- Bi2BaS4 [#63]: r2SCAN+rVV10 electric field gradient Vzz at Ba 7.60 ×10²¹ V/m², barium electric field gradient (EFG) asymmetry parameter 0.08, absolute value of eQV_zz/h at the barium nucleus 43.4 MHz, max. NQR freq. (Ba) 21.7 MHz, electric field gradient Vzz at Bi -13.1 ×10²¹ V/m², bismuth electric field gradient (EFG) asymmetry parameter 0.06